DFT results

[PET-OMAD-S (machine-learned potential)] La2ScAlO6 (P4/mmm): unit cell volume (Z = 1) = 121.6 Å³
[r²SCAN] B2 ScZn (Pm-3m): unit cell volume = 36.94 Å³, number of atoms in the cell = 2
[GFN1-xTB (tight binding)] Ga₄AlAs₅ (Imm2): volume of the unit cell = 471.2 Å³, number of formula units Z = 2
[GGA-PBEsol] MoCoNiSi3 (Pm): unit cell volume = 160.6 Å³, number of atoms in the cell = 12, volume per atom = 13.39 Å³